When KMnAsO4 (space group #148) is calculated with r2SCAN meta-GGA, the cell volume V (hexagonal axes) is 662.8 Å³ and the number of atoms in the cell is 42.

We ran RPBE on Hg2SO4 (space group #13) and found that its unit cell volume is 308.7 Å³ and its number of formula units Z is 2.